Calculations on holes in Cs$_{2}$LiVO$_{4}$ (space group Cmc2$_{1}$) with r2SCAN + spin-orbit coupling (remark: The holes are so heavy that they may hop rather than move in bands, which the calculation assumes) yield a thermopower at 600 K for a doping level of 1e+18 cm⁻³ of 826 μV/K, a thermopower at 600 K for a doping level of 1e+19 cm⁻³ of 627 μV/K, a thermopower at 600 K for a doping level of 1e+20 cm⁻³ of 429 μV/K and a thermopower at 600 K for a doping level of 1e+21 cm⁻³ of 230 μV/K.
With r2SCAN meta-GGA, we obtain for Sc4GeSe3 (space group I4/mmm) a bulk resistivity at room temperature of 24 μΩ·cm.
Calculations on CoIn(BO$_{3}$)$_{2}$ (space group R$\bar{3}$) with r2SCAN+U yield a conduction-band density-of-states effective mass of 18 m_e, an effective density of states in the conduction band at room temperature of 1.9e+21 per cm³, an energy separation between the two lowest conduction bands of 0.05 eV, a hole effective mass of 2.5 m_e, a DOS effective mass m*$_{DOS}$ (holes) of 9.5 m_e and a N$_{v}$ at room temperature of 7.4e+20 per cm³.
With r2SCAN meta-GGA, we obtain for IrSn$_{2}$ (space group Fm$\bar{3}$m) an average DOS within approximately ±0.2 eV of the Fermi level of 0.414 states/eV per atom and an average Fermi velocity of 8.017 10⁵ m/s.
With r2SCAN meta-GGA, we obtain for MgMn$_{7}$H$_{6}$ (space group Fm$\bar{3}$m) a net magnetization of 0.0 μ_B/atom.
Calculations on Y3Al4Si2 (space group P-62m) with r2SCAN meta-GGA (remark: metallic, and in good metals electrons carry most of the heat) yield a B/G of 1.59, a v$_{l}$ of 6.34 km s⁻¹, a v$_{t}$ of 3.71 km s⁻¹, an average elastic wave velocity v$_{m}$ of 4.11 km s⁻¹, a θ$_{D}$ of 452 K and a lower limit of lattice thermal conductivity of 1.0 W/(m·K).
With r2SCAN+U, we obtain for Nb9MoO25 (space group C2) a V/N of 14 Å³/atom.
Calculations on Na$_{2}$CdO$_{2}$ (space group I4/mmm) with r2SCAN meta-GGA yield a density of 4.15 g/cm3, a formation energy with respect to competing phases of 79 meV per atom and an energy of cohesion of 3.05 eV per atom.
With r2SCAN with HSE06 band edges, we obtain for a zinc interstitial in MgZn$_{2}$S$_{3}$ (space group Imm2) (at the chemical potential limit most favorable to the defect) an energy of formation for net charge +2 with the electron chemical potential at the VBM of -1.98 eV, an energy of formation for net charge 0 with the electron chemical potential at the VBM of 3.81 eV, an energy of formation for net charge -1 with the electron chemical potential at the VBM of 7.78 eV, an energy of formation for net charge -2 with the electron chemical potential at the VBM of 12.09 eV and an energy of formation for net charge -3 with the electron chemical potential at the VBM of 15.82 eV.
Calculations on Co$_{4}$Be$_{3}$Si (space group Im$\bar{3}$m) (spin-orbit: if heavy) with r2SCAN meta-GGA yield a r2SCAN square-wire resistivity ρ (w = 8 nm, T = 300 K, any SOC correction included) of 13.7 μΩ·cm.
With r2SCAN+U+rVV10, we obtain for MnRe$_{2}$O$_{8}$ (space group C2/m) an average on-site force constant of Mn of 133 N/m, an average on-site force constant of Re of 1250 N/m and an average on-site force constant of O of 311 N/m.
With r2SCAN+rVV10, we obtain for Rb$_{2}$PaNp$_{2}$S$_{6}$ (space group C2/m) an average atomic basin volume of rubidium from Bader analysis of 28.9 Å³, an average atomic basin volume of protactinium from Bader analysis of 20.5 Å³, an average atomic basin volume of neptunium from Bader analysis of 21.3 Å³ and an average atomic basin volume of sulfur from Bader analysis of 33.7 Å³.
With PBEsol+DMFT, we obtain for Zr$_{2}$IrRu$_{3}$ (space group R$\bar{3}$m) a largest screened d-shell local moment in the paramagnetic phase of 0.180 Bohr magnetons, a max. d-shell μ$_{inst}$ of 1.564 Bohr magnetons and a quasiparticle mass enhancement factor m*/m$_{b}$ of 1.158.
With r2SCAN meta-GGA, we obtain for HfMnIrRh (space group F$\bar{4}$3m) a theoretical band-gap energy of 0.0 eV.
With PBEsol+DMFT, we obtain for Ba2Mg4CoPt (space group Pm) a theoretical band-gap energy of 0.0 eV.
Calculations on InScAl$_{2}$N$_{4}$ (space group P3m1) with DFT (PBEsol) yield a density of 4.439 g/cm3, an average nearest-neighbour interatomic distance of 1.965 Å, an a-axis length of 3.309 Å, a c of 10.64 Å and an avg. NN distance at the Sc site (4 neighbors) of 2.049 Å.